DFT results

Formula; Space group; Method; Result
Al2B28Be; P1; r²SCAN; unit cell volume (Z = 2) 488.6 Å³
CGaTa2; R-3m; r2SCAN+D3(BJ); "volume of the conventional unit cell (hexagonal axes) 170.2 Å³; number of formula units Z 3"
AgAlS2; P3m1; SOGGA; "volume of the conventional unit cell 70.48 Å³; number of atoms in the cell 4"
Mg3W2O10; C2/c; r2SCAN+U; "conventional cell volume (60 atoms) 675.0 Å³; volume per atom 11.25 Å³"
AuGaO4Zr; P-1; r²SCAN; "volume of the conventional unit cell 205.1 Å³; number of formula units Z 2"
AgCdS4TlZn; Aem2; r²SCAN; "cell volume V (Z = 4) 764.8 Å³; volume per atom 23.90 Å³"
AlCr4Te8; F-43m; r²SCAN; "cell volume V 1451 Å³; number of formula units Z 4"
BaCu2P4; Cmce; r²SCAN; "cell volume 529.2 Å³; number of atoms in the cell 28"
BrI5MoRb2; Fmm2; r2SCAN+U+rVV10; "unit-cell volume 1391 Å³; number of atoms in the cell 36"
N2SiZn; P-6m2; PBE+D3(BJ); "cell volume V 46.04 Å³; number of atoms in the cell 4; volume per atom 11.51 Å³"
Ba3Br4NaPS3; P6_3; r2SCAN+rVV10; cell volume (Z = 2) 782.2 Å³
CdCl4Pb; I4_1/a; r2SCAN+rVV10; unit cell volume (24 atoms) 640.1 Å³